r2SCAN predicts that Sb-121 Moessbauer spectrometry of monoclinic Sc8SbTe3 in #6 has a mean isomer shift against InSb of 2.02 mm/s. r2SCAN predicts that the 121Sb Mössbauer spectrum of Y2Pd9Sb3 in C2/c has a mean isomer shift against InSb of 2.43 mm/s. r2SCAN predicts that the 121Sb Mössbauer spectrum of La2RhCu3Sb4 in P-4m2 has a mean isomer shift against InSb of 0.60 mm/s. r²SCAN+rVV10 predicts that the 121Sb Mössbauer spectrum of Ba2AuSb2 in C2/m has a mean isomer shift against InSb of 0.74 mm/s. r²SCAN+rVV10 gives Sb-121 Moessbauer spectrometry of monoclinic La3YSb3 in #5 a mean isomer shift against InSb of 1.37 mm/s. r²SCAN+rVV10 predicts that Sb-121 Moessbauer spectrometry of tetragonal Ca4Pd3Sb8 in #115 has a mean isomer shift against InSb of -0.81 mm/s.